Compound  Space group  Case  Functional  Remark  Result  observed
YBiF₆  Fm3̄m  -  DFT (r2SCAN)  -  electronic band gap at the r2SCAN level without SOC 6.04 eV  -
YCrTeO₆  P3̄1c  -  a test of r2SCAN's magnetic order (no splitting calculated)  not an altermagnet  average altermagnetic spin splitting (HSE06) 0.000 eV  -
Mg2IrAl3  R-3m  neutral H interstitial, 24-atom cell  hybrid DFT (HSE06)  -  D(E) averaged from about 0.4 eV below to about 0.4 eV above EF 0.278 states/eV per atom  -
MgScGaO₄  Imma  hydrogen interstitial (Hᵢ), in the growth environment that most promotes this defect  r2SCAN with HSE06 band edges  -  defect formation energy at the valence band maximum (q = +1) -1.80 eV; defect formation energy at the valence band maximum (q = -1) 6.54 eV  -
CaNiCuAl  R3m  -  DFT (r2SCAN)  -  Vzz at the Al nucleus 4.55 ×10²¹ V/m²; asymmetry parameter η of the Al EFG tensor 0.00; Al quadrupolar coupling constant CQ (absolute value) 16.1 MHz; highest Al NQR frequency 4.84 MHz  -
TiCoCuZn  F-43m  -  hybrid DFT (HSE06)  -  elastic stiffness c44 118.5 GPa; largest on-site spin moment 1.899 μB; Poisson's ratio (Hill) 0.265; longitudinal wave velocity of the polycrystalline aggregate 5.633 km s⁻¹; transverse acoustic velocity vT in polycrystalline form 3.187 km s⁻¹; elastic Debye temperature θD 445.2 K  -
InS  Pnnm  -  PBEsol on HSE06 bands with spin–orbit coupling  -  directionally averaged electron mobility at room temperature 97.11 cm2/V·s; μn (∥ strain plane, avg., 300 K) 119.7 cm2/V·s; μn (300 K, normal to strain plane) 51.95 cm2/V·s; direction-averaged hole drift mobility at room temperature 64.85 cm2/V·s; average hole mobility in the strained plane at room temperature 52.34 cm2/V·s; hole mobility μh normal to the plane of strain at room temperature 89.88 cm2/V·s  electron mobility = 50 cm²/(V s) (orthorhombic)
BiGaO₃  P4mm  -  RPA@r2SCAN  -  formation enthalpy -1.71 eV per atom  -
Cs₃SrMn₂Br₉  P3̄m1  -  r2SCAN+U+rVV10  -  Néel temperature 22 K; mean-field transition temperature TMF 47 K; θCW -55 K; total magnon bandwidth W_mag 4.7 meV; maximum magnon propagation speed 2.3 km s⁻¹; spin-wave velocity along the slowest direction 1.2 km s⁻¹  -
Tl₂Rh₂NpS₆  C2/m  -  DFT (r2SCAN)  -  V/N 23.2 Å^3/atom  -
iridium(100) on top of V₈N(110)  -  -  r2SCAN+rVV10  -  work of separation 6.27 J/m2; smallest cross-interface atomic separation 2.29 Å; V_CPD 1.86 eV  -
Mn₂RhSi  F4̄3m  -  DFT (r2SCAN)  -  formation enthalpy -0.45 eV per atom  -
In₄SnSe₈  R3m  T = 600 K  r2SCAN+rVV10  -  median mean free path of heat-carrying phonons 25 nm; median vg (heat carriers) 1.9 km s⁻¹; median phonon scattering time for heat-carrying modes 12 ps  -
La₈Co₃Zn₂  P2/m  -  DFT (r2SCAN)  -  Vzz at the Zn nucleus 3.33 ×10²¹ V/m²; asymmetry parameter η of the Zn EFG tensor 0.94; Zn quadrupolar coupling constant CQ (absolute value) 9.83 MHz; highest Zn NQR frequency 2.63 MHz  -
SnNTe  P21/c  -  r2SCAN+rVV10  -  distance to the convex hull 77 meV atom⁻¹; cohesive energy Ec 3.72 eV per atom; crystal density 4.48 g/cm^3; E_form (SOC) -0.118 eV per atom  -
RaAl₄S₇  Pmn2₁  T = 300 K  DFT (r2SCAN)  -  lattice thermal conductivity along the a axis within a single 100 nm grain 0.81 W m-1 K-1; single-grain lattice thermal conductivity κl (b axis, 100 nm grain) 1.1 W m-1 K-1; lattice thermal conductivity along the c axis within a single 100 nm grain 1.6 W m-1 K-1  -